DFT results

K4H2S (R-3m) was studied in r2SCAN+rVV10, where its density equals 1.60 g/cm^3 and its cohesive energy equals 2.26 eV/atom.
Within r²SCAN, Li5Na3Si2O8 (I41) is found to have a ΔEf of -2.45 eV/atom.
Within PBEsol, Nb3SrO6 (R32) is found to have a magnetic moment of 0.00 μB per atom.
Within HSE06, CuCsC2 (P42/mmc) is found to have a calculated Eg of 2.82 eV.
YLiSiO4 (Cmcm) was studied in HSE06, where its calculated Eg equals 5.67 eV.
Within r²SCAN, Sc2Ni4Pd2B (P4/mmm) is found to have a photon-energy span of the hyperbolic band of 0.00 eV, a chroma C* of 9, a L* value of 82, an a* (+ red, − green) of -3, a CIELAB b* of 8 and a lowest principal plasma energy of 1.84 eV.
The (11-20) surface of GaInAsSb (P3m1) (4.4 Å film) was studied in MS2, where its surface electron affinity equals 3.73 eV.
NbRu2Zn (Fm-3m) was studied in linear response in PBEsol, where its electron-phonon mass enhancement parameter λ equals 0.47.